## Zr6InC (space group R-3)
r²SCAN results
Zr 4d PDOS at EF (states/eV/Zr atom): 0.69
In 5s PDOS at EF (states/eV/In atom): 0.007
In 5p PDOS at EF (states/eV/In atom): 0.19
C 2p PDOS at EF (states/eV/C atom): 0.16

## Sn6YSr3 (space group R-3c)
r²SCAN results
Sr 4d PDOS at EF (states/eV/Sr atom): 0.35
Y 4d PDOS at EF (states/eV/Y atom): 0.78
Sn 5s PDOS at EF (states/eV/Sn atom): 0.019
Sn 5p PDOS at EF (states/eV/Sn atom): 0.51

## In3MgSc12 (space group P4/mmm)
r²SCAN results
Sc 3d PDOS at EF (states/eV/Sc atom): 0.83
In 5s PDOS at EF (states/eV/In atom): 0.005
In 5p PDOS at EF (states/eV/In atom): 0.16

## PbCdLi2 (space group Fm-3m)
r²SCAN results
Cd 4d PDOS at EF (states/eV/Cd atom): 0.010
Pb 6s PDOS at EF (states/eV/Pb atom): 0.026
Pb 6p PDOS at EF (states/eV/Pb atom): 0.81

## GaZnBa (space group P-6m2)
r²SCAN results
Ba 5d PDOS at EF (states/eV/Ba atom): 0.64
Zn 3d PDOS at EF (states/eV/Zn atom): 0.016
Ga 4s PDOS at EF (states/eV/Ga atom): 0.029
Ga 4p PDOS at EF (states/eV/Ga atom): 1.19

## Ga5Ru6V (space group Immm)
r²SCAN results
V 3d PDOS at EF (states/eV/V atom): 0.25
Ru 4d PDOS at EF (states/eV/Ru atom): 1.11
Ga 4s PDOS at EF (states/eV/Ga atom): 0.012
Ga 4p PDOS at EF (states/eV/Ga atom): 0.098

## Y5LaS6 (space group C2/m)
r²SCAN results
La 5d PDOS at EF (states/eV/La atom): 0.80
La 4f PDOS at EF (states/eV/La atom): 0.22
Y 4d PDOS at EF (states/eV/Y atom): 0.76
S 3p PDOS at EF (states/eV/S atom): 0.077

## SnPt2Ge2 (space group C2/m)
r²SCAN results
Pt 5d PDOS at EF (states/eV/Pt atom): 0.23
Sn 5s PDOS at EF (states/eV/Sn atom): 0.079
Sn 5p PDOS at EF (states/eV/Sn atom): 0.48
Ge 4s PDOS at EF (states/eV/Ge atom): 0.10
Ge 4p PDOS at EF (states/eV/Ge atom): 0.22

## MgNbRhIr (space group F-43m)
r²SCAN results
Nb 4d PDOS at EF (states/eV/Nb atom): 1.01
Rh 4d PDOS at EF (states/eV/Rh atom): 1.16
Ir 5d PDOS at EF (states/eV/Ir atom): 0.68

## InAu7Ge2 (space group I4/mmm)
r²SCAN results
Au 5d PDOS at EF (states/eV/Au atom): 0.12
In 5s PDOS at EF (states/eV/In atom): 0.18
In 5p PDOS at EF (states/eV/In atom): 0.48
Ge 4s PDOS at EF (states/eV/Ge atom): 0.12
Ge 4p PDOS at EF (states/eV/Ge atom): 0.44

## Y8NTe3S3 (space group R-3m)
r2SCAN+rVV10 results
Y 4d PDOS at EF (states/eV/Y atom): 0.55
N 2p PDOS at EF (states/eV/N atom): 0.022
Te 5s PDOS at EF (states/eV/Te atom): 0.004
Te 5p PDOS at EF (states/eV/Te atom): 0.046
S 3p PDOS at EF (states/eV/S atom): 0.047

## AlSc2B6 (space group P6/mmm)
r²SCAN results
Sc 3d PDOS at EF (states/eV/Sc atom): 0.60
Al 3p PDOS at EF (states/eV/Al atom): 0.060
B 2p PDOS at EF (states/eV/B atom): 0.10

## Zn5Au5Sr2 (space group Pmmm)
r²SCAN results
Sr 4d PDOS at EF (states/eV/Sr atom): 0.54
Au 5d PDOS at EF (states/eV/Au atom): 0.065
Zn 3d PDOS at EF (states/eV/Zn atom): 0.007

## SnPdAgS4 (space group Imma)
r²SCAN results
Ag 4d PDOS at EF (states/eV/Ag atom): 0.057
Pd 4d PDOS at EF (states/eV/Pd atom): 0.58
Sn 5s PDOS at EF (states/eV/Sn atom): 0.003
Sn 5p PDOS at EF (states/eV/Sn atom): 0.038
S 3p PDOS at EF (states/eV/S atom): 0.24

## AgRh2Y5 (space group I4/mcm)
r²SCAN results
Y 4d PDOS at EF (states/eV/Y atom): 0.73
Rh 4d PDOS at EF (states/eV/Rh atom): 0.20
Ag 4d PDOS at EF (states/eV/Ag atom): 0.039

## SnIn4Sr (space group P6/mmm)
r²SCAN results
Sr 4d PDOS at EF (states/eV/Sr atom): 0.35
In 5s PDOS at EF (states/eV/In atom): 0.069
In 5p PDOS at EF (states/eV/In atom): 0.28
Sn 5s PDOS at EF (states/eV/Sn atom): 0.081
Sn 5p PDOS at EF (states/eV/Sn atom): 0.38